Simulation summary

## tetragonal Ga2Se2Te (I41md, #109)
mBEEF results
heat of formation: -0.55 eV atom⁻¹

## tetragonal BaPtZn2Ge (I4mm, #107)
r2SCAN results
Im ε_inter at ħω = 3 eV: 10
Im ε_inter at ħω = 5 eV: 4.7

## wurtsalt ZnZrN2 (P3m1, #156)
HSE06, with r²SCAN's spin-orbit correction results
theoretical energy gap of the photodiode's absorbing layer: 3.20 eV

## rhombohedral YPd4In2Al (R-3m, #166)
r2SCAN results
VLT (10 nm film): 49 %
hyperbolic window width: 0.00 eV
average interband contribution to Im(ε) in the 800–2500 nm range: 27

## rhombohedral Zn2SnGeS6 (R3, #146)
rev-vdW-DF2 results
heat of formation: -0.51 eV atom⁻¹

## KRbMg2As2 (P4mm)
PBEsol+D3 results
theoretical electronic band gap: 1.16 eV

## monoclinic Mo3Sb2O12 (P21/c, #14)
HSE06 results
heat of formation: -1.70 eV atom⁻¹

## hexagonal WMoCrC3 (P-6, #174)
PBEsol results
lowest zone-centre optic mode frequency (negative when imaginary): 231.9 cm-1